compound, space group, method, result
wurtzite indium(III) arsenide, -, rMS-RPBEl, cell volume (4 atoms) 116.8 Å³
Nb2Se, P4/nmm, r2SCAN+rVV10, volume of the conventional unit cell 114.1 Å³; number of formula units Z 2
BaSrGa2Al2, P4mm, r2SCAN+SOC, unit-cell volume (6 atoms) 158.7 Å³; volume per atom 26.45 Å³
Co3ScLu2C6, C2, GGA-PBEsol, unit cell volume (Z = 2) 258.8 Å³; volume per atom 10.78 Å³
barium carbonate, R3m, r²SCAN, "volume of the conventional unit cell (hexagonal axes, Z = 3) 224.6 Å³"
BeZn4Te5, R3m, HSE06+D3, "volume of the unit cell (hexagonal axes, Z = 3) 789.9 Å³"
ordered Na0.5Li0.5Ta0.5Nb0.5O3, R3, GGA-PBE, "unit cell volume (hexagonal axes, 30 atoms) 350.5 Å³"
rock-salt yttrium bismuthide, Fm-3m, GGA-PBEsol, volume of the unit cell 242.8 Å³; number of formula units Z 4